DFT results

## ScRhBi [F-43m]
r2SCAN meta-GGA results
average atomic basin volume of scandium from Bader analysis: 11.9 Å^3
average atomic basin volume of rhodium from Bader analysis: 24.3 Å^3
average atomic basin volume of bismuth from Bader analysis: 29.6 Å^3

## Na<sub>2</sub>CaLaF<sub>8</sub> [Pmmm]
r2SCAN meta-GGA results
average atomic basin volume of sodium from Bader analysis: 8.2 Å^3
average atomic basin volume of calcium from Bader analysis: 11.4 Å^3
average atomic basin volume of lanthanum from Bader analysis: 17.8 Å^3
average atomic basin volume of fluorine from Bader analysis: 15.4 Å^3

## Cs3Nb2Se11 [P21/c]
r2SCAN+rVV10 results
average atomic basin volume of cesium from Bader analysis: 38.9 Å^3
average atomic basin volume of niobium from Bader analysis: 13.4 Å^3
average atomic basin volume of selenium from Bader analysis: 34.2 Å^3

## TaVF<sub>6</sub> [R-3m]
r2SCAN+U results
average atomic basin volume of tantalum from Bader analysis: 11.4 Å^3
average atomic basin volume of vanadium from Bader analysis: 10.4 Å^3
average atomic basin volume of fluorine from Bader analysis: 15.9 Å^3